{"formula": "CsCl-type GaNi", "xc": "r²SCAN", "volume of the conventional unit cell [Å³]": 23.82, "number of atoms in the cell": 2}
{"formula": "Ga₅InNPSb₄", "sg": "Pmm2", "xc": "SG4", "cell volume (Z = 1) [Å³]": 289.9}
{"formula": "Ti₂HfScC₄", "sg": "P2/m", "xc": "GGA-PBEsol", "cell volume V [Å³]": 88.21, "number of atoms in the cell": 8}
{"formula": "CaBNO5", "sg": "P3121", "xc": "GGA-PBEsol", "volume of the unit cell [Å³]": 234.1, "number of formula units Z": 3}